Simulation summary

formula	method	work of separation [J/m²]	shortest distance across [Å]	interface dipole [eV]
Pnma SrCO3(101) on P21/c La2SiO5(100)	r²SCAN+rVV10	1.04	2.43	0.19
Pr₂O₃(110) [Ia3̄] on a LaAlO₃(101̄4) [R3̄c] substrate	r²SCAN+rVV10	2.09	1.88	-1.86